Calculated properties

Formula  Space group  Case  Method  Remark  Result
Rb2Sr2NpO6  C2/m  -  r2SCAN+U  -  unsigned on-site spin magnetic moment (Np, w/ SOC) 0.99 μ_B; total spin magnetic moment with spin-orbit coupling 0.95 μB per formula unit
CrAlP  I4mm, #107  -  DD-r2SCANH  -  computed bandgap 0.30 eV
Ga<sub>2</sub>Al<sub>3</sub>N<sub>5</sub>  R3m, #160  under an applied pressure of 6 GPa  r²SCAN  -  relative change in volume ΔV/V<sub>0</sub> -2.729 %
Er<sub>2</sub>CdS<sub>4</sub> spinel  -  temp. 600 K  r²SCAN  -  frequency below which phonons contribute 50% of κ<sub>L</sub> 27 cm⁻¹; frequency below which phonons contribute 90% of κ<sub>L</sub> 90 cm⁻¹
Mg<sub>7</sub>AgSi<sub>4</sub>  Cm, #8  dopants on mutually distant sites  r²SCAN  -  density of electronic states g(E) within roughly 0.4 eV on either side of the Fermi level 0.245 states/eV per atom
K3ErSc2Te6  C2/m  -  r2SCAN+rVV10 shifted to the HSE06 gap  4f levels left out  computed E<sub>onset</sub> − E<sub>g</sub> 0.74 eV; photon energy at which the direct absorption coefficient reaches 10 μm⁻¹ 2.54 eV; coefficient of direct absorption for 589 nm light 0.00 per μm; ideal solar cell efficiency for a 0.5 μm thick absorber with direct absorption only 8.9 %
InGaWO<sub>6</sub>  P-31c, #163  -  r²SCAN  -  computed minimum vertical band gap in the presence of SOC 3.20 eV
wurtzite AlN  P6<sub>3</sub>mc, #186  silicon-for-aluminum substitution next to a carbon-for-nitrogen substitution (Si<sub>Al</sub>–C<sub>N</sub>)  HSE  shallow levels aren't counted  upper limit of the stable charge-state range 2 e; lowest charge at which the defect is stable 0 e
HfTi<sub>2</sub>Pt<sub>4</sub>Sb<sub>4</sub>  I-42m, #121  -  HSE  -  computed lowest direct bandgap 1.869 eV
AuGe13Si17P  Pm  -  r²SCAN  -  elastic constant C<sub>46</sub> -3.2 GPa
interface of KTaO<sub>3</sub> with SrHfO<sub>3</sub> (substrate: KTaO<sub>3</sub>(001))  -  -  a dielectric-dependent hybrid + spin-orbit coupling  this method failed a lab check: barrier for electrons  CBO (second layer − the first layer) 2.37 eV
Hf<sub>4</sub>AuHgC<sub>2</sub>  P-6m2, #187  -  LAK  -  density of electronic states g(E) within roughly 0.2 eV on either side of the Fermi level 0.500 states/eV per atom